First-principles data

Formula, Symmetry, System, Functional, Result, measured
Hf2Cu3Ag, P4mm, -, r²SCAN, minimum Cu–Cu interatomic distance 2.64 Å; closest Hf–Cu contact distance 2.68 Å; closest Cu–Ag contact distance 2.71 Å, -
Sn3Pt2S10, C2/m, "sheet, 1 layer", r2SCAN+rVV10, energy of cleavage 0.27 J/m2, -
MgGa2SnAs4, I-42m, -, r2SCAN+rVV10, formation energy relative to the convex hull 24 meV atom⁻¹; crystal binding energy relative to isolated atoms 3.35 eV atom⁻¹; density 4.87 g/cm^3; formation enthalpy with spin-orbit coupling -0.396 eV atom⁻¹, -
PrMgSn, Pnma, -, r²SCAN, resistivity–mean free path product along the worst axis 39.7 ×10⁻¹⁶ Ω m²; charge-current spin polarization P_j 21 %, -
Na3Li2SbO5, C2/m, -, HSE, calculated energy band gap 4.02 eV, -
B2AsP, P-4m2, -, r²SCAN, total magnetic moment per atom 0.00 μB/atom, -
HgZnSe2, I-42d, "(110) surface, 8.3 Å film", HLE16, surface ionisation energy 7.18 eV, -
K2OsBr2Cl4, C2/m, -, r2SCAN+rVV10 shifted to the HSE06 gap, RI (long-wavelength limit) 2.02; electronic dielectric constant 4.09; index of refraction at 589 nm 2.11; double refraction at long wavelengths 0.100; Δn at 589 nm 0.451; direct-transition absorption onset at α = 1 × 10⁴ cm⁻¹ 1.52 eV, -
Hf2AlC MAX phase, P6_3/mmc, -, r²SCAN, modulus of rigidity 114 GPa; Young's modulus 271 GPa; Poisson ratio 0.19; density 9.94 g/cm^3; hydrostatic bulk modulus 144 GPa; Ranganathan–Ostoja-Starzewski anisotropy index 0.02, density 9.94 g/cm³ (theoretical density from lattice parameters)
Ti3TaGa2N2, P3m1, -, r²SCAN, closest Ti–N contact distance 2.06 Å; closest Ta–N contact distance 2.18 Å; closest Ti–Ga contact distance 2.76 Å, -
Ti5Sn2C3, R-3m, -, r²SCAN, interband part of Im ε(ω) at a photon energy of 0.5 eV 47; interband part of Im ε(ω) at a photon energy of 0.75 eV 37; interband part of Im ε(ω) at a photon energy of 1 eV 26; interband part of Im ε(ω) at a photon energy of 1.25 eV 25; interband part of Im ε(ω) at a photon energy of 1.5 eV 20; interband part of Im ε(ω) at a photon energy of 2 eV 16, -
c-In2O3, -, C–F complex (CO–FO), HSE, metastable (0/+1) thermodynamic transition level above the valence band edge 2.56 eV; metastable (0/+1) thermodynamic transition level below the conduction band edge 0.04 eV; metastable (-1/0) thermodynamic transition level above the valence band edge 2.49 eV; metastable (-1/0) thermodynamic transition level below the conduction band edge 0.11 eV, -